Task: estimate the WC result for RuCo3Cu2 intermetallic (space group #47) (remark: another spin order may be lower).
Answer: net moment 5.21 μB/formula unit